Computed values

Calculations on CB electrons in CuNa₂P [Cmcm] with r2SCAN + spin-orbit coupling (remark: The undoped crystal's own electrons and holes change the coefficient by 10 μV/K or more up to 10¹⁸ per cm³ at 900 K, and the second set's often at heavier doping and lower temperature too. Those values hang on the gap, and on giving electrons and holes the same relaxation time. r2SCAN usually makes a gap too narrow. HSE06 gives these bands a gap of 1.31 eV) yield a maximum PF/τ at 300 K of 9.1 ×10¹⁰ W/(m K² s), a maximum PF/τ at 600 K of 31 ×10¹⁰ W/(m K² s) and a maximum PF/τ at 900 K of 56 ×10¹⁰ W/(m K² s).
With HSE06 + spin-orbit coupling, we obtain for hole transport in InHgCuTe₃ [Cm] a thermopower S with 1e+18 carriers/cm³ at 300 K of 389 μV K⁻¹, a thermopower S with 1e+19 carriers/cm³ at 300 K of 209 μV K⁻¹, a thermopower S with 1e+20 carriers/cm³ at 300 K of 86 μV K⁻¹ and a thermopower S with 1e+21 carriers/cm³ at 300 K of 31 μV K⁻¹.